BaSb₂B₂O₇ (R32), for T = 300 K / DFT-r2SCAN / median group velocity of heat-carrying phonons 2.2 km/s
AgNiAuO4 (Imma) / r²SCAN+U / 4d-projected electron count per Ag site in the occupied bands 9.7 / occupied Ag 4d band centre relative to EF -2.46 eV / 3d-projected electron count per Ni site in the occupied bands 8.2 / occupied Ni 3d band centre relative to EF -3.20 eV / 5d-projected electron count per Au site in the occupied bands 8.4 / occupied Au 5d band centre relative to EF -5.99 eV
PdAuAl (P6̄2m) / DFT-r2SCAN / N(EF) 0.18 per eV per atom
rhombohedral TeO₃(011̄2) on an orthorhombic RuAl₂(101) substrate / r²SCAN+rVV10 with HSE06 band edges / VBO (film relative to the substrate) -3.43 eV / CBO (film relative to the substrate) -0.876 eV
K₃PuF₆ (P2₁/c) / r²SCAN+U / 2p-projected electron count per F site in the occupied bands 5.6 / normalized first moment of the occupied F 2p projected density of states about the VBM -5.04 eV
Ca₂AuO₃ (C2/m) / OFR2 (remark: doubtful: it includes the strain energy of another functional's geometry) / formation energy from the elements -2.04 eV/atom
Ru₄PdGa₅ (P4/mmm) / DFT-r2SCAN / (ρλ)_max (worst transport axis) 21.9 ×10⁻¹⁶ Ω m² / transport spin polarization -1 %
NiAs-type niobium monosulfide / optB88-vdW (remark: without LO-TO splitting) / highest optical phonon frequency at Γ 373 cm-1
a-Pd₈₀Si₂₀ / DFT-r2SCAN (remark: a learned potential made the glass) / specific heat capacity in the harmonic approximation at 100 K 0.179 kJ/(kg K) / specific heat capacity in the harmonic approximation at 150 K 0.220 kJ/(kg K) / specific heat capacity in the harmonic approximation at 200 K 0.240 kJ/(kg K) / specific heat capacity in the harmonic approximation at 250 K 0.251 kJ/(kg K) / specific heat capacity in the harmonic approximation at 300 K 0.258 kJ/(kg K) / specific heat capacity in the harmonic approximation at 400 K 0.265 kJ/(kg K)
CaNi4In2 (I4/mcm) / DFT-r2SCAN / electric field gradient (EFG) Vzz at calcium nuclei 4.59 ×10²¹ V/m² / quadrupole asymmetry parameter for calcium 0.00 / magnitude of e²qQ/h at the Ca site 4.52 MHz / highest Ca NQR frequency 0.970 MHz / electric field gradient (EFG) Vzz at nickel nuclei -1.47 ×10²¹ V/m² / quadrupole asymmetry parameter for nickel 0.57
C₁₈H₁₅Br₂NO₂ (Pc) / r²SCAN+rVV10 / electron effective mass along [010] 4.7 m₀ / effective electron mass in the a direction 9.9 m₀
Ba₃Ag₂P₄ (C2/m) / HISS / atomic volume 25.0 A^3/atom